DFT results

[DFT (r2SCAN)] B2 CuPd: unit cell volume (2 atoms) = 26.46 Å³, volume per atom = 13.23 Å³